DFT results

compound	symmetry	case	theory	remark	result
In3Se2S2	C2/m	(201) surface, ending in half a plane of In over Se	r2SCAN+rVV10	-	tensile surface stress averaged over directions 1.0 N/m
monoclinic SnGe3S4	Pm, #6	hole carriers	HSE06 with spin–orbit coupling	-	Seebeck coefficient at 900 K (doping 1e+18 per cm³) 717 μV/K; Seebeck coefficient at 900 K (doping 1e+19 per cm³) 521 μV/K; Seebeck coefficient at 900 K (doping 1e+20 per cm³) 324 μV/K; Seebeck coefficient at 900 K (doping 1e+21 per cm³) 141 μV/K
monoclinic Bi3Se2S2Cl	C2/m, #12	-	r2SCAN+rVV10	-	volume 26 Å³/atom
tetragonal aluminum niobium oxide (AlNbO4)	I-4m2, #119	-1% (001) biaxial strain	DFT (r2SCAN)	without LO-TO splitting	highest zone-center phonon frequency 738 cm-1